With HSE, we obtain for FeAuF₆ (space group R3̄) a lowest q = 0 optical phonon frequency ν_opt (minus sign if imaginary) of 86.36 cm-1. With LDA, we obtain for SiGe (space group P6̄m2) a lowest q = 0 optical phonon frequency ν_opt (minus sign if imaginary) of 61.26 cm-1. Calculations on In₅As₃Sb₂ (space group R3m) with GGA-PBEsol yield a lowest q = 0 optical phonon frequency ν_opt (minus sign if imaginary) of 25.42 cm-1, an orientation-averaged phonon thermal conductivity at 300 K of 8.976 W/m-K, a phonon thermal conductivity κph in the plane normal to c at 300 K of 9.330 W/m-K and a κl,avg (300 K, no isotope scattering) of 9.003 W/m-K. Calculations on ZnBiP (space group I2₁2₁2₁) with GGA-PBEsol yield a lowest q = 0 optical phonon frequency ν_opt (minus sign if imaginary) of 51.20 cm-1. With HSE, we obtain for Fe4PtNi (space group Cmmm) a lowest q = 0 optical phonon frequency ν_opt (minus sign if imaginary) of -240.5 cm-1. With MACE-MPA-0 (machine-learned potential), we obtain for Tl₄IrO₄ (space group C2/m) (remark: doubtful: it relaxed to a cell whose proportions differ from the given one's by over 8%) a lowest q = 0 optical phonon frequency ν_opt (minus sign if imaginary) of 29.43 cm-1. Calculations on Hf₂ZnNi₃Al₂ (space group P4̄m2) with PET-OMat-S (machine-learned potential) yield a lowest q = 0 optical phonon frequency ν_opt (minus sign if imaginary) of 45.91 cm-1. Calculations on BaZnCd₆ (space group P4/mmm) with GGA-PBEsol yield a lowest q = 0 optical phonon frequency ν_opt (minus sign if imaginary) of 38.23 cm-1. Calculations on Li7O2Cl3 (space group I4/mmm) with MACE-MPA-0 (machine-learned potential) yield a lowest q = 0 optical phonon frequency ν_opt (minus sign if imaginary) of 64.01 cm-1. Calculations on RbCdAsBr3Cl3 (space group P1) with HSE yield a lowest q = 0 optical phonon frequency ν_opt (minus sign if imaginary) of 21.17 cm-1. Experiment gives unstrained Pb3O4 (P42/mbc) a refractive index of 2.42 (at 589 nm). With r²SCAN, we obtain for Pb3O4 (space group Pbam) (+3% uniaxial strain along [010]) a lowest q = 0 optical phonon frequency ν_opt (minus sign if imaginary) of 30.63 cm-1, an average high-frequency dielectric constant of 5.850 and an isotropically averaged refractive index n(λ → ∞) of 2.419. Calculations on NaAgGa₂S₂Te₂ (space group C2) (in the NaAgAl₂S₂Te₂ lattice) with GGA-PBEsol yield a lowest q = 0 optical phonon frequency ν_opt (minus sign if imaginary) of 39.07 cm-1.